Calculations on Ba4FePu3O12 (P-1) with r²SCAN+U yield an energy above the convex hull of 48 meV per atom and a density of 8.00 g/cm^3.

Calculations on Cs3Ho2PmS6 (C2/m) with r²SCAN+rVV10 (remark: 4f levels left out) yield an energy above the convex hull of 5 meV per atom and a density of 5.10 g/cm^3.

Calculations on NaBa3NpO6 (R-3c) with r²SCAN+U yield an energy above the convex hull of 0.0 meV per atom and a density of 6.50 g/cm^3.

With r2SCAN meta-GGA, we obtain for N7Sr5W2 (P-1) an energy above the convex hull of 0.0 meV per atom, an atomisation energy per atom of 5.33 eV/atom, a density of 5.94 g/cm^3 and an energy of formation including the spin-orbit interaction of -1.153 eV/atom.